r²SCAN+rVV10 gives P63/mmc V2AlC(0001) on C2/m Ga4GeO8(20-1) (remark: this method failed a lab check: work of separation) a work of separation W_sep of 2.74 J m-2.

r²SCAN+rVV10 gives the Pt(111)–Nb2O5(110) interface (remark: this method failed a lab check: a work of adhesion's change between two substrates) a work of separation W_sep of 1.07 J m-2, an adhesion energy W_ad (capped at twice the metal's surface energy) of 1.07 J m-2 and a contact angle (CA) of 119 deg.

r²SCAN+rVV10 predicts that hexagonal GaS(0001) on zircon-type GdVO4(100) has a work of separation W_sep of 0.333 J m-2, a smallest cross-interface atomic separation of 2.92 angstrom and a dipole potential step across the interface of -0.241 eV.

r²SCAN+rVV10 gives bcc Li(100) on cubic ZrB12(100) a work of separation W_sep of 3.16 J m-2, a smallest cross-interface atomic separation of 1.96 angstrom and a contact potential V_c of -1.81 eV.

r²SCAN+rVV10 gives Pt(111) on SrMoO4(112) (scheelite structure) (remark: this method failed a lab check: a work of adhesion's change between two substrates) a work of separation W_sep of 0.70 J m-2, an adhesion energy W_ad (capped at twice the metal's surface energy) of 0.70 J m-2 and a contact angle (CA) of 132 deg.

r²SCAN+rVV10 predicts that F-43m GaSb(110) on F-43m ZrCoBi(110) has a work of separation W_sep of 2.15 J m-2, a smallest cross-interface atomic separation of 2.51 angstrom and a dipole potential step across the interface of 0.32 eV.

r²SCAN+rVV10 predicts that L12 CuAu3(100) on orthorhombic LaYO3(100) (remark: this method failed a lab check: work of separation) has a work of separation W_sep of 1.32 J m-2.

r²SCAN+rVV10 predicts that orthorhombic ScGe2(010) on rhombohedral GeTe(11-20) (remark: this method failed a lab check: work of separation) has a work of separation W_sep of 1.22 J m-2.

r²SCAN+rVV10 predicts that Fm-3m HfC(100) on P63mc ZnO(10-10) (remark: this method failed a lab check: work of separation) has a work of separation W_sep of 1.52 J m-2.

r²SCAN+rVV10 predicts that the Na(110)–YSi(010) interface has a work of separation W_sep of 0.72 J m-2, an adhesion energy W_ad (capped at twice the metal's surface energy) of 0.53 J m-2, a contact angle (CA) of 0 deg and an interfacial spacing d of 2.85 angstrom.

r²SCAN+rVV10 predicts that Cmcm YGe(111) on P63/mmc InSe(0001) (remark: this method failed a lab check: work of separation) has a work of separation W_sep of 0.54 J m-2.

r²SCAN+rVV10 gives the NiAl(110)–LaGaO3(120) interface (remark: this method failed its lab check) a work of separation W_sep of 1.02 J m-2, an adhesion energy W_ad (capped at twice the metal's surface energy) of 1.02 J m-2 and a contact angle (CA) of 119 deg.